compound & symmetry & method & remark & result \\
\hline
ZrCo2Sb2 (zirconium cobalt antimonide) & P-3m1 & MACE-MPA-0 (machine-learned potential) & - & elastic stiffness coefficient c44 13.10 GPa; Poisson's ratio (Hill) 0.432; longitudinal acoustic velocity (polycrystalline average) 4.056 km/s; shear sound speed (polycrystalline) 1.407 km/s; Debye temperature from elastic wave velocities 179.3 K \\
glassy In17.4Sn11Ga9.5O62.2 & - & r2SCAN+rVV10 & a learned potential made the glass & density (d) 6.451 g cm⁻³; Young's modulus E 114.879 GPa; average coordination number of the cations 5.491; average nearest-neighbor bond length 2.075 Å; formation energy relative to the pure elements -1.826 eV per atom \\